Simulation summary

1. InScGaAlS6 in R3, no. 146: GGA-PBE conventional cell volume (hexagonal axes, 30 atoms) 601.7 Å³
2. Au2Cu3NiSn2 in Amm2, no. 38: HSE12+SOC conventional cell volume 249.9 Å³, number of atoms in the cell 16
3. LiGaAl2GeAs4 in R3m: r²SCAN conventional cell volume (hexagonal axes, Z = 3) 616.7 Å³
4. AlB2-type ThAl2: r²SCAN conventional cell volume (Z = 1) 70.26 Å³, volume per atom 23.42 Å³
5. LiBaSeH in P4/nmm, no. 129: r²SCAN conventional cell volume 187.3 Å³, number of formula units Z 2
6. GeSiO4 in Imm2, no. 44: rigid-ion Morse (force field) conventional cell volume 469.6 Å³, number of atoms in the cell 24
7. Fe3TlSe3 in P63/m, no. 176: GGA-PBE conventional cell volume (Z = 2) 291.0 Å³, volume per atom 20.79 Å³
8. SrZrRh2 in P4/mmm: PET-OMat-S (machine-learned potential) conventional cell volume (Z = 1) 82.59 Å³, volume per atom 20.65 Å³
9. Pd2CuAuBe in P4/nmm, no. 129: r²SCAN conventional cell volume (Z = 2) 132.3 Å³
10. Sc2CrPt9 in P4/mmm, no. 123: GGA-PBEsol conventional cell volume 181.1 Å³, number of atoms in the cell 12
11. BaRu2P2 in I4/mmm, no. 139: GGA-PBE conventional cell volume (Z = 2) 200.8 Å³
12. Ta5TiN3 in Cm, no. 8: GGA-PBE conventional cell volume (Z = 2) 239.0 Å³
13. Hf2Ti2NbC3N2 in Imm2: r²SCAN conventional cell volume (20 atoms) 221.0 Å³
14. CsCuSe in Cmcm, no. 63: HSE06+D3 conventional cell volume 383.2 Å³, number of formula units Z 4
15. TaV3Cu2 in P1, no. 1: r²SCAN conventional cell volume 81.60 Å³, number of formula units Z 1, volume per atom 13.60 Å³
16. TbBS3 in P63/m, no. 176: r²SCAN conventional cell volume 227.5 Å³, number of formula units Z 2
17. BiSb3SeTe5 in Cm, no. 8: rVV10 conventional cell volume (Z = 2) 674.3 Å³
18. BaRhBiO6 in P-31c: r²SCAN conventional cell volume 292.4 Å³, number of atoms in the cell 18
19. AgSn2Bi in P21/m, no. 11: PET-OMat-S (machine-learned potential) conventional cell volume (Z = 2) 212.7 Å³
20. Ag3PS4 in Pmn21, no. 31: r²SCAN+D3(BJ)-ATM conventional cell volume (Z = 2) 335.5 Å³, volume per atom 20.97 Å³
21. TaMo3Au2 in Amm2: HSE06 conventional cell volume (12 atoms) 195.8 Å³
22. Ca2HfZrSb4 in P2/m, no. 10: PET-MAD-S 1.6 (machine-learned potential) conventional cell volume 223.5 Å³, number of formula units Z 1
23. InGa3P3As in Amm2, no. 38: r²SCAN conventional cell volume (16 atoms) 355.2 Å³
24. (ClOF2)(PF6) in Pna21, no. 33: r²SCAN+rVV10 conventional cell volume 550.9 Å³, number of formula units Z 4